1. Sr3Pd2Zn4 (C2/m): DFT-r2SCAN shear modulus of elasticity 17.6 GPa, modulus of elasticity in tension 46.8 GPa, Poisson ratio 0.33, crystallographic density D_x 5.58 g/cm^3, bulk modulus (K) 44.3 GPa, universal anisotropy index (5G_V/G_R + K_V/K_R − 6) 0.26
2. Si/SiGe (15.625% Ge) heterojunction (substrate: Si0.90625Ge0.09375(001)): HSE06 + spin-orbit coupling CBM of Si0.84375Ge0.15625 relative to Si 0.102 eV, VBM of Si relative to Si0.84375Ge0.15625 -0.123 eV, calculated E_g(Si) 1.067 eV, calculated E_g(Si0.84375Ge0.15625) 1.046 eV
3. Sr2Au3Ge (Pmm2): DFT-r2SCAN formation enthalpy -0.75 eV atom⁻¹
4. tetragonal InLa5S8 (I-4, tetragonal): DFT-r2SCAN electron effective mass 1.00 m0
5. orthorhombic Sb2Te (Cmcm, orthorhombic): r2SCAN+rVV10 mean atomic volume 30.3 A^3/atom
6. tetragonal ordered In0.5Al0.5P (P-42c, tetragonal), bands: hse06, direction: fastest, kelvin: 300, field: 100, length: 50: ensemble Monte Carlo (on r2SCAN's valleys corrected by HSE06) maximum of the electron velocity–field curve 1.07 10⁷ cm/s, field required for 90% of maximum electron velocity 39 kV/cm, percentage fall in electron velocity from its maximum on doubling the field 8 %, electron drift velocity at 100 kV/cm 1.02 10⁷ cm/s, mean electron energy ⟨E⟩ (F = 100 kV/cm) 0.204 eV, electron ⟨v⟩ over the first 50 nm travelled at F = 100 kV/cm 1.24 10⁷ cm/s
7. P63/mmc RhTe(10-10) on R-3m NaInSe2(10-14): r2SCAN+rVV10 minimum distance across the interface d_min 3.24 Å, interface dipole Δ 0.14 eV
8. monoclinic CoRhSe4Ti (Cm, monoclinic): DFT-r2SCAN ΔE_hull 12 meV per atom, cohesive energy E_c 4.35 eV atom⁻¹, crystallographic density D_x 6.67 g/cm^3
9. C13H9Fe2NO6S (P-1): r2SCAN+rVV10 shortest H–C distance 1.08 Å, shortest C–O distance 1.15 Å, shortest N–C distance 1.35 Å, shortest Fe–C distance 1.74 Å, shortest C–S distance 1.81 Å
10. In0.6875Al0.3125As0.375Sb0.625/In0.9375Ga0.0625As0.5Sb0.5 heterojunction (substrate: InAs(001)): HSE06 + spin-orbit coupling CBM of In0.9375Ga0.0625As0.5Sb0.5 relative to In0.6875Al0.3125As0.375Sb0.625 -0.454 eV, VBM of In0.6875Al0.3125As0.375Sb0.625 relative to In0.9375Ga0.0625As0.5Sb0.5 -0.065 eV, calculated E_g(In0.6875Al0.3125As0.375Sb0.625) 0.602 eV, calculated E_g(In0.9375Ga0.0625As0.5Sb0.5) 0.083 eV
11. CuAgC4N6 (Amm2), -1% biaxial strain in the (001) plane: DFT-PBEsol electron effective mass 0.38 m0
12. orthorhombic GaPd6Sc5 (Immm, orthorhombic): DFT-r2SCAN 4p orbital population per Ga atom (occupied states) 2.5, occupied Ga 4p band centre relative to E_F -3.03 eV